Computed values

[r2SCAN+rVV10 with HSE06 band edges] AgIn₂AsS₂ (space group I-4m2), antisite sulfur on the arsenic sublattice (S_As), optimal growth conditions for forming the defect: defect formation energy E^f for a mid-gap Fermi level = -0.04 eV
[DFT (r2SCAN)] La-Ni-Ga compound La₃NiGa₁₀ (space group Pmmm): Im ε_inter at ħω = 0.5 eV = 38, Im ε_inter at ħω = 0.75 eV = 33, Im ε_inter at ħω = 1 eV = 32, Im ε_inter at ħω = 1.25 eV = 33, Im ε_inter at ħω = 1.5 eV = 27, Im ε_inter at ħω = 2 eV = 23
[DFT (r2SCAN)] La₄Zr₃O₁₂ (lanthanum zirconium oxide) (space group R-3), (0001) face: adsorption energy E_ads of H₂O on a surface metal or metalloid cation = -0.91 eV, adsorption energy E_ads of CO on a surface metal or metalloid cation = -0.32 eV, CO adsorption energy minus H₂O adsorption energy on a metal/metalloid cation = 0.59 eV
[DFT (r2SCAN)] Ag₈SeS₂ (space group C2/m): ε′(633 nm) = 6.2, imaginary permittivity ε″ at 633 nm = 11
[DD-RSH-CAM] Cu3NbS2Te2 (space group Cmm2), Cl substituting for Te, 1 in 8 (remark: doubtful): calculated largest spacing between adjacent energy levels near the Fermi level = 1.236 eV
[HSE06 + spin-orbit coupling] CdTe/CdₓMg₁₋ₓTe (x = 0.75) interface, coherently strained to (001)-oriented CdTe: conduction band discontinuity ΔEc (positive if higher in the second layer) = 0.225 eV, valence band discontinuity ΔEv (positive if higher in the first layer) = 0.152 eV, calculated energy gap of the first layer = 1.266 eV, calculated energy gap of the second layer = 1.643 eV
[DFT (r2SCAN)] Gd₂BiO₂ (gadolinium bismuth oxide) (space group I4/mmm), (101) face, a half-occupied layer of Bi termination above O: magnetic moment within the atomic spheres of the uppermost Gd atoms = 6.81 μ_B
[DFT (r2SCAN)] Mn-Pt-Zn compound MnPtZn₂ (space group I4/mmm): Mn 3d electron count per atom (filled states) = 5.6, barycentre of the filled part of the Mn 3d band referenced to the Fermi energy = -3.21 eV, Pt 5d electron count per atom (filled states) = 9.3, barycentre of the filled part of the Pt 5d band referenced to the Fermi energy = -3.70 eV, Zn 3d electron count per atom (filled states) = 10, barycentre of the filled part of the Zn 3d band referenced to the Fermi energy = -7.61 eV
[r2SCAN+U] NiTi2O2(PO4)2 (space group P21/c) (remark: without scattering by spins): r2SCAN+U phonon thermal conductivity in the a direction at 300 K from Boltzmann transport theory = 6.34 W m-1 K-1, r2SCAN+U phonon thermal conductivity in the b direction at 300 K from the Boltzmann transport equation = 5.76 W m-1 K-1, κL along c at 300 K (r2SCAN+U, phonon BTE) = 5.53 W m-1 K-1, largest eigenvalue of κ_lat (r2SCAN+U, phonon BTE, T = 300 K) = 6.95 W m-1 K-1, average lattice thermal conductivity of the isotopically pure crystal at 300 K (BTE, r2SCAN+U) = 6.08 W m-1 K-1
[BEEF-vdW] ε-tellurium tetraiodide: E_form = -0.13 eV atom⁻¹ [expt.: TeI4 (phase not stated): formation enthalpy = -45.18 kJ/mol (298.15 K, vapour pressure)]
[DFT (r2SCAN)] Y₂MoCrC₃ (yttrium molybdenum chromium carbide) (space group Cm): orbital-resolved DOS at EF for Y 4d (eV⁻¹ per Y atom) = 0.36, orbital-resolved DOS at EF for Mo 4d (eV⁻¹ per Mo atom) = 0.63, orbital-resolved DOS at EF for Cr 3d (eV⁻¹ per Cr atom) = 1.02, orbital-resolved DOS at EF for C 2p (eV⁻¹ per C atom) = 0.11
[DFT (r2SCAN)] Sr-Ag-Au compound SrAg₄Au (space group F-43m): average Bader volume of Sr = 17.8 Å3, average Bader volume of Ag = 19.7 Å3, average Bader volume of Au = 27.3 Å3
[r2SCAN+U] Sr₃Cr₂NbO₉ (strontium chromium niobium oxide) (space group P-3m1): principal EFG component Vzz at the Cr site = -4.36 ×10²¹ V/m², asymmetry parameter η of the Cr EFG tensor = 0.28, absolute value of eQV_zz/h at the chromium nucleus = 15.8 MHz, max. NQR freq. (Cr) = 8.01 MHz, principal EFG component Vzz at the Nb site = -1.06 ×10²¹ V/m², asymmetry parameter η of the Nb EFG tensor = 0.28
[r2SCAN shifted to the HSE06 gap] NaTmP₂O₇ (space group C2): long-wavelength index of refraction = 1.61, high-frequency relative permittivity = 2.59, refractive index n (λ = 589 nm) = 1.62, long-wavelength Δn = 0.016, birefringence (λ = 589 nm) = 0.016, Abbe no. = 76
[DFT (r2SCAN)] BiAlRuO6 (space group P42nm), at 300 K: frequency at 50% cumulative lattice thermal conductivity for 100 nm grains = 93 cm⁻¹, frequency at 90% cumulative lattice thermal conductivity for 100 nm grains = 268 cm⁻¹
[N12-SX] Y₄H₁₁F (space group Cm): calculated band gap = 0.93 eV